Simulation summary

With r²SCAN+rVV10 shifted to the HSE06 gap, we obtain for Pb2ZnO2I2 (space group C2/m) an onset of direct absorption at 1 per μm of 3.26 eV, a calculated onset above band gap of 0.13 eV, an onset of direct absorption at 10 per μm of 3.78 eV, a direct absorption at 589 nm of 0.00 per μm and an efficiency of an ideal solar cell 0.5 μm thick by direct absorption of 2.4 %.